Calculated properties

PET-OMAD-S (machine-learned potential) predicts that ordered Ga$_{0.5}$Al$_{0.5}$P in R3m has a conventional cell volume (hexagonal axes, 12 atoms) of 243.5 Å³ and a volume per atom of 20.29 Å³.
r²SCAN gives Ti3SnO8 in Cmmm a unit cell volume (24 atoms) of 259.9 Å³.
r²SCAN+rVV10 predicts that Bi$_{4}$S$_{5}$ in I4/m has a unit cell volume of 487.1 Å³, a number of atoms in the cell of 18 and a volume per atom of 27.06 Å³.
EAM (force field) gives Ti4FeCu3 in P4/mmm a cell volume (Z = 1) of 116.2 Å³.